- La2AgHg [Fm-3m]: WC (remark: doubtful) average DOS within approximately ±0.2 eV of the Fermi level 1.193 states/eV per atom